Simulation summary

* monoclinic HgZn<sub>6</sub>O<sub>7</sub> (mercury zinc oxide) (No. 4): a fit to the RPA's screening (on r2SCAN's bands) screening parameter μ 1.36 Å⁻¹
* monoclinic Cu2SiS3 (Cc): a fit to the RPA's screening (on r2SCAN's bands) screening parameter μ 1.31 Å⁻¹
* 1T'''-molybdenum disulphide: a fit to the RPA's screening (on r2SCAN's bands) screening parameter μ 1.35 Å⁻¹